DFT results

[r²SCAN+rVV10 with HSE06 band edges] BaLaAuTeSe2 [Cmcm], Zr on La's site, in the growth that favours it most (remark: further charges may be stable): formation energy with Fermi level at valence band top (charge +1) = 0.22 eV, formation energy with Fermi level at valence band top (charge 0) = 1.35 eV, formation energy with Fermi level at valence band top (charge -1) = 3.24 eV